r2SCAN+rVV10 run on Pt(111) on HfSiO4(100) (zircon structure) (remark: this method failed a lab check: a work of adhesion's change between two substrates) finished: reversible work per unit area to separate the interface into two free surfaces = 0.910 J/m^2, work of adhesion Wad (at most 2γ_metal) = 0.906 J/m^2, contact angle (CA) = 125 °
r2SCAN+rVV10 run on bixbyite-type Sc2O3(110)–Bi(0001) interface (remark: this method failed a lab check: a work of adhesion's change between two substrates) finished: reversible work per unit area to separate the interface into two free surfaces = 0.41 J/m^2, work of adhesion Wad (at most 2γ_metal) = 0.41 J/m^2, contact angle (CA) = 71 °